Calculated properties

Mg2Pd5As2 [P4/mmm]; r2SCAN; perceptual lightness L*: 82; CIE a*: 2; CIELAB b*: 6; CIELAB chroma C*: 6
Ca4MgS5 [Immm]; r2SCAN (remark: doubtful); electron effective mass: 0.43 mₑ
CTe2 (carbon ditelluride) [Pbcn], -1.6% isotropic strain within the (001) plane; HSE06+D3 (remark: doubtful); electron effective mass: 0.69 mₑ
Pb(SeH)I [P63mc]; r2SCAN+rVV10; DOS-weighted average of E − E_VBM over occupied Se 4p states: -2.37 eV; number of 5p electrons per iodine atom in filled states: 5.4; DOS-weighted average of E − E_VBM over occupied I 5p states: -1.60 eV
Ga3Ge [P4/mmm]; r2SCAN; g(EF): 0.39 per eV per atom
Y4GeSi3 [Pmm2]; r2SCAN; average Y Bader charge: 1.52 e; average Ge Bader charge: -1.56 e; average Si Bader charge: -1.50 e
CoPt2Ni [P2/m], -1.2% biaxial strain in the (001) plane; r2SCAN; electronic density of states near the Fermi level (within about 0.2 eV): 0.607 states/eV per atom; Fermi velocity averaged over the Fermi surface: 4.503 10⁵ m/s; spin polarisation near the Fermi level: -45.55 %; maximum spin magnetic moment on a single atom: 2.104 μ_B; strain-induced change in total energy: 5.783 meV/atom; average of the two in-plane principal stresses (tension taken as positive): -5.796 GPa
HfGe2 (hafnium digermanide) [P6_222]; PBEsol; calculated bandgap energy: 0.00 eV [lab value: HfGe2 (Cmcm): band gap = 0 eV (a metal, no gap)]
ordered Zr0.5Ti0.5Te2 [P2/m], +3.6% shear deformation between [010] and [100]; rev-vdW-DF2; calculated bandgap energy: 0.00 eV
LiPaRbS3 [P2_1/m]; r2SCAN+rVV10 shifted to the HSE06 gap; calculated onset–gap separation (E_onset − E_gap): 0.05 eV; threshold energy for direct absorption of 10 per micrometer: 2.36 eV; coefficient of direct absorption for 589 nm light: 0.00 per μm; maximum theoretical PV efficiency for a 0.5-micrometer-thick absorber (direct absorption only): 16.5 %
Cr2Zr [I4_1/amd]; r2SCAN; g(EF): 0.76 per eV per atom
C4H5N3O5 [P-1]; r2SCAN+rVV10; distance between the nearest hydrogen and oxygen atoms: 0.97 angstrom; distance between the nearest hydrogen and nitrogen atoms: 1.03 angstrom; distance between the nearest carbon and hydrogen atoms: 1.08 angstrom; distance between the nearest carbon and oxygen atoms: 1.22 angstrom; distance between the nearest oxygen and nitrogen atoms: 1.23 angstrom; distance between the nearest carbon and nitrogen atoms: 1.32 angstrom
InS3Si [P-31m]; HSE06+D3; magnetic moment: 0.00 μ_B/atom
SrCa2Si6 [C2/m]; r2SCAN; reflectance trough wavelength: 460 nm; dip reflectivity R_dip: 39 %
Ir3Sc2Ti [P2/m]; r2SCAN+SOC; electronic density of states near the Fermi level (within about 0.4 eV): 0.520 states/eV per atom
NaZn2(HPO4)(PO4) [P-1], holes; HSE06 + spin-orbit coupling (remark: The holes are so heavy that they may hop rather than move in bands, which the calculation assumes); (S²σ/τ)_max at room temperature: 5.3 ×10¹⁰ W/(m K² s); (S²σ/τ)_max at T = 600 K: 6.2 ×10¹⁰ W/(m K² s); (S²σ/τ)_max at T = 900 K: 6.8 ×10¹⁰ W/(m K² s)
C11H7ClFN3O [Cc]; r2SCAN+rVV10 shifted to the HSE06 gap; threshold energy for direct absorption of 1 per micrometer: 3.31 eV; calculated onset–gap separation (E_onset − E_gap): 0.01 eV; threshold energy for direct absorption of 10 per micrometer: 3.41 eV; coefficient of direct absorption for 589 nm light: 0.00 per μm; maximum theoretical PV efficiency for a 0.5-micrometer-thick absorber (direct absorption only): 2.0 %
Ca3S8ScY3 [R-3m]; r2SCAN; absorptive part of the interband relative permittivity at 3 eV: 0.41; absorptive part of the interband relative permittivity at 5 eV: 4.1
Cu6CAs2 [P-31m], at 10 GPa; r2SCAN; electronic density of states near the Fermi level (within about 0.2 eV): 0.143 states/eV per atom
Hf2In3Ir2Zr [Amm2], iridium-193 Mössbauer spectra; r2SCAN; Ir IS vs. Ir metal: 1.57 mm/s
GaHf3Ru4 [Pmmm]; r2SCAN; intraband plasma frequency: 4.22 eV; Fermi-surface rms average of vF: 6.12 ×10⁵ m/s; ρ0λ product: 17.8 ×10⁻¹⁶ Ω m²; minimum unscreened plasma frequency: 3.52 eV; plasma frequency along the direction where it is highest: 5.02 eV; ρλ product along the best axis: 13.5 ×10⁻¹⁶ Ω m²
Nb3Cu2 [I4/mmm], at 4 GPa; r2SCAN; electronic density of states near the Fermi level (within about 0.2 eV): 0.577 states/eV per atom
SSb4SeTe4 [Pm]; LDA; volume per atom: 28.7 Å³ per atom
Au2Pd6Pt [C2/m]; r2SCAN; magnetization: 0.18 T; spin polarization at the Fermi level: -53 %